DFT results

Task: estimate the r²SCAN result for Mg3Pt2Sn (Pmc21).
Answer: Sn-site Vzz 7.91 ×10²¹ V/m² and electric field gradient asymmetry η at the tin nucleus 0.19

Task: estimate the r²SCAN result for Hf2AuSi2 (P4/mbm).
Answer: Hf-site Vzz 9.63 ×10²¹ V/m², electric field gradient asymmetry η at the hafnium nucleus 0.90, size of the Hf NMR quadrupolar coupling CQ 785 MHz, highest ν_NQR(Hf) 153 MHz and Si-site Vzz -3.21 ×10²¹ V/m²

Q: What does r²SCAN give for Sc6P5S (C2/m)?
A: The S-site Vzz is 0.05 ×10²¹ V/m², the electric field gradient asymmetry η at the sulfur nucleus is 0.04, the size of the S NMR quadrupolar coupling CQ is 0.088 MHz and the highest ν_NQR(S) is 0.044 MHz.

Q: What does r²SCAN give for GdRhSi (#62)?
A: The Gd-site Vzz is 6.98 ×10²¹ V/m², the electric field gradient asymmetry η at the gadolinium nucleus is 0.30, the size of the Gd NMR quadrupolar coupling CQ is 214 MHz, the highest ν_NQR(Gd) is 109 MHz, the Rh-site Vzz is 4.34 ×10²¹ V/m² and the electric field gradient asymmetry η at the rhodium nucleus is 0.37.

Task: estimate the r2SCAN+U result for Cs4NpF10 (#87).
Answer: Cs-site Vzz 8.24 ×10²¹ V/m², electric field gradient asymmetry η at the cesium nucleus 0.35, size of the Cs NMR quadrupolar coupling CQ 0.684 MHz and highest ν_NQR(Cs) 0.145 MHz

Task: estimate the r²SCAN result for Ta2NbBe9 (#166).
Answer: Ta-site Vzz 9.46 ×10²¹ V/m², electric field gradient asymmetry η at the tantalum nucleus 0.00, size of the Ta NMR quadrupolar coupling CQ 725 MHz, highest ν_NQR(Ta) 155 MHz, Nb-site Vzz -4.71 ×10²¹ V/m² and electric field gradient asymmetry η at the niobium nucleus 0.00

Q: What does r²SCAN give for Mg2Pt5In (Pbam)?
A: The Mg-site Vzz is -0.44 ×10²¹ V/m², the electric field gradient asymmetry η at the magnesium nucleus is 0.71, the size of the Mg NMR quadrupolar coupling CQ is 2.12 MHz, the highest ν_NQR(Mg) is 0.588 MHz, the In-site Vzz is -5.83 ×10²¹ V/m² and the electric field gradient asymmetry η at the indium nucleus is 0.94.

Task: estimate the r²SCAN result for KTl2SbF6 (#14).
Answer: K-site Vzz -1.42 ×10²¹ V/m², electric field gradient asymmetry η at the potassium nucleus 0.15, size of the K NMR quadrupolar coupling CQ 2.06 MHz, highest ν_NQR(K) 1.04 MHz, Tl-site Vzz -3.63 ×10²¹ V/m² and electric field gradient asymmetry η at the thallium nucleus 0.79

Task: estimate the r²SCAN result for Sc2OsTl (#123).
Answer: Sc-site Vzz 1.37 ×10²¹ V/m², electric field gradient asymmetry η at the scandium nucleus 0.00, size of the Sc NMR quadrupolar coupling CQ 7.29 MHz, highest ν_NQR(Sc) 1.56 MHz, Tl-site Vzz -4.94 ×10²¹ V/m² and electric field gradient asymmetry η at the thallium nucleus 0.00

Task: estimate the r²SCAN result for ScMgSn (#62).
Answer: Sc-site Vzz -0.76 ×10²¹ V/m², electric field gradient asymmetry η at the scandium nucleus 0.02, size of the Sc NMR quadrupolar coupling CQ 4.04 MHz, highest ν_NQR(Sc) 0.867 MHz, Mg-site Vzz 0.24 ×10²¹ V/m² and electric field gradient asymmetry η at the magnesium nucleus 0.94

Task: estimate the r²SCAN result for Ca2In5Sn5 (#2).
Answer: Ca-site Vzz 0.83 ×10²¹ V/m², electric field gradient asymmetry η at the calcium nucleus 0.48, size of the Ca NMR quadrupolar coupling CQ 0.821 MHz and highest ν_NQR(Ca) 0.172 MHz

Task: estimate the r2SCAN+rVV10 result for Ba3LuSb3 (#15).
Answer: Lu-site Vzz 6.22 ×10²¹ V/m², electric field gradient asymmetry η at the lutetium nucleus 0.46, size of the Lu NMR quadrupolar coupling CQ 525 MHz and highest ν_NQR(Lu) 110 MHz